When Ca1 Mg3 Si3 Yb2 in Amm2 is calculated with r²SCAN, the formation energy is -0.52 eV/atom.
We ran r²SCAN on K1 N1 O6 S1 in P3 and found that its formation energy is -1.02 eV/atom.